Crystal  Space group  Method  Result
ordered Sn0.25Ge0.5Si0.25O2  P-1, triclinic  DFT (PBE)  volume of the conventional unit cell (12 atoms) 122.4 Å³; volume per atom 10.20 Å³
Lu3Pd6Ag2Au  C2/m, monoclinic  r²SCAN+SOC  unit cell volume 411.7 Å³; number of atoms in the cell 24
MnGe2O6  C2/c, monoclinic  r²SCAN+U  unit cell volume 429.8 Å³; number of formula units Z 4; volume per atom 11.94 Å³
Cs2La2SSe3  P3m1, trigonal  DFT (PBEsol)  unit-cell volume 271.5 Å³; number of formula units Z 1